[PBE] Ga3AlS6 in Cm: unit-cell volume = 395.6 Å³, number of atoms in the cell = 20